Calculated properties

| Formula | Symmetry | System | Theory | Result |
|---|---|---|---|---|
| Sc2InSe4 | Cmcm | - | r²SCAN | K_0 58 GPa |
| SnGe3Si | Cm | neutral Ge vacancy (next to 3 Si and 1 Sn), 30-atom cell | vdW-DF-cx | electronic density of states near the Fermi level (within about 0.4 eV) 0.225 states/eV per atom |
| hexagonal Ba3Sr3Sb2N2 | P6_3/mmc | Li_Sr | r²SCAN+rVV10 with HSE06 band edges | (-/0) CTL above the VBM 0.00 eV; (-/0) CTL below the CBM 1.34 eV |
| monoclinic Li2CeMnCl8 | P2/m | - | r²SCAN+U+rVV10 | EFG V_zz (Li) 0.055 ×10²¹ V/m²; EFG asymmetry parameter η at the Li site 0.48; magnitude of the Li quadrupole coupling constant 0.053 MHz; highest NQR transition frequency for Li 0.028 MHz; EFG V_zz (Mn) -6.15 ×10²¹ V/m²; EFG asymmetry parameter η at the Mn site 0.20 |
| rhombohedral Tl2HgThBr6 | R3 | - | HSE | calculated direct gap E_g^dir 4.13 eV; calculated band gap including spin-orbit coupling 3.72 eV; calculated smallest direct gap including spin–orbit coupling (SOC) 3.77 eV |
| NiTe2(0001) [P-3m1]/BaMg2P2(0001) [P-3m1] junction | - | - | r²SCAN+rVV10 | d_min (film–substrate) 2.74 Å; potential step due to the interface dipole 0.98 eV |
| KIrS2 | R-3m | - | r²SCAN shifted to the HSE06 gap | ordinary index n_o at 589 nm (E ⊥ c) 3.20; refractive index n_c at 589 nm 2.51 |
| P63/mmc Sr(0001) on I4/mmm Sr4As2O(101) | - | - | r²SCAN+rVV10 | d_min (film–substrate) 3.15 Å; potential step due to the interface dipole 1.59 eV |
| triclinic C18H20N8O2Pt | P-1 | - | r²SCAN+rVV10 | calculated smallest direct gap including spin–orbit coupling (SOC) 2.85 eV |
| BaPdSn2 | R-3m | - | r²SCAN | ε″ (interband, 0.5 eV) 12; ε″ (interband, 0.75 eV) 11; ε″ (interband, 1 eV) 15; ε″ (interband, 1.25 eV) 18; ε″ (interband, 1.5 eV) 17; ε″ (interband, 2 eV) 11 |
| triclinic Ni4Cu7Zn | P-1 | - | r²SCAN | n(Ni 3d) per atom summed over filled states 9.0; E_F-referenced center of mass of the occupied Ni 3d partial DOS -1.51 eV; n(Cu 3d) per atom summed over filled states 9.8; E_F-referenced center of mass of the occupied Cu 3d partial DOS -3.11 eV; n(Zn 3d) per atom summed over filled states 10; E_F-referenced center of mass of the occupied Zn 3d partial DOS -7.71 eV |
| monoclinic GaVO3 | P2_1/m | - | r²SCAN+U | energy separation to the next valence band of the same spin 0.21 eV |